{"formula": "Pt7Ni", "sg": "Fm-3m, cubic", "case": "(001) plane strained biaxially by +2%", "xc": "PBEsol+DMFT", "linear specific heat coefficient γ [mJ/(mol K²)]": 31.904}
{"formula": "GaAl5P6", "sg": "C222, orthorhombic", "xc": "r²SCAN", "lowest zone-center optical phonon frequency (negative if imaginary) [1/cm]": 121.4, "linear CTE α_avg (300 K) [10⁻⁶/K]": 3.564, "Gruneisen gamma at 300 K": 0.579, "heat capacity at 300 K under constant pressure [J/(mol K)]": 248.2, "entropy S at T = 298.15 K [J/(mol K)]": 251.6}
{"formula": "ordered Ta0.5Nb1.5TiPt", "sg": "C2, monoclinic", "xc": "PBEsol+DMFT", "linear specific heat coefficient γ [mJ/(mol K²)]": 7.340}
{"formula": "Ta5Cu4Si4", "sg": "I4/m, tetragonal", "xc": "r²SCAN", "formation energy relative to the convex hull [meV per atom]": 0.0, "crystal binding energy relative to isolated atoms [eV per atom]": 6.18, "density of states at the Fermi level [per eV per atom]": 0.25, "unrenormalized Sommerfeld coefficient γ0 [mJ/(mol K²)]": 7.7, "mass density [g/cm3]": 11.49, "energy of formation including the spin-orbit interaction [eV per atom]": -0.489}
{"formula": "Y3Te2Se", "sg": "C2/m, monoclinic", "xc": "r2SCAN+rVV10", "formation energy relative to the convex hull [meV per atom]": 44, "crystal binding energy relative to isolated atoms [eV per atom]": 5.17, "density of states at the Fermi level [per eV per atom]": 0.38, "unrenormalized Sommerfeld coefficient γ0 [mJ/(mol K²)]": 5.34, "mass density [g/cm3]": 6.12, "energy of formation including the spin-orbit interaction [eV per atom]": -1.708}
{"formula": "amorphous Hf75Fe25", "xc": "r²SCAN", "remark": "a learned potential made the glass", "phonon entropy at 300 K [k_B per atom]": 5.10, "zero-point energy per atom [meV per atom]": 22.1}
{"formula": "CoIrAl2", "sg": "I4/mmm, tetragonal", "case": "in the CoNiAl2 lattice", "xc": "PBEsol+DMFT", "linear specific heat coefficient γ [mJ/(mol K²)]": 4.728}
{"formula": "Pd8Si", "sg": "Cmcm, orthorhombic", "xc": "PET-MAD, harmonic, at constant volume, on a structure that the potential relaxed and DFT didn't", "MLIP harmonic CV(298 K) [J/(mol K)]": 212.4}
{"formula": "Ag7Ga", "sg": "Fm-3m", "xc": "r²SCAN", "formation energy relative to the convex hull [meV per atom]": 11, "crystal binding energy relative to isolated atoms [eV per atom]": 2.86, "density of states at the Fermi level [per eV per atom]": 0.24, "unrenormalized Sommerfeld coefficient γ0 [mJ/(mol K²)]": 4.48, "mass density [g/cm3]": 10.04}
{"formula": "InMoSbO6", "sg": "P42nm, tetragonal", "xc": "r²SCAN", "phonon entropy at 50 K [J/(mol K)]": 7.2, "phonon entropy at 100 K [J/(mol K)]": 35.1, "phonon entropy at 200 K [J/(mol K)]": 101.7, "phonon entropy at 298 K [J/(mol K)]": 162.0, "phonon entropy at 600 K [J/(mol K)]": 296.1, "phonon entropy at 1000 K [J/(mol K)]": 405.0}
{"formula": "Hf4GaSi", "sg": "P4/mcc", "xc": "r²SCAN", "formation energy relative to the convex hull [meV per atom]": 0.0, "crystal binding energy relative to isolated atoms [eV per atom]": 6.12, "density of states at the Fermi level [per eV per atom]": 0.59, "unrenormalized Sommerfeld coefficient γ0 [mJ/(mol K²)]": 8.40, "mass density [g/cm3]": 11.79, "energy of formation including the spin-orbit interaction [eV per atom]": -0.630}
{"formula": "Cu2Sb-type manganese aluminum germanide (MnAlGe)", "xc": "r²SCAN", "phonon entropy at 50 K [J/(mol K)]": 3.9, "phonon entropy at 100 K [J/(mol K)]": 19.8, "phonon entropy at 200 K [J/(mol K)]": 54.6, "phonon entropy at 298 K [J/(mol K)]": 80.4, "phonon entropy at 600 K [J/(mol K)]": 129.9, "phonon entropy at 1000 K [J/(mol K)]": 167.7}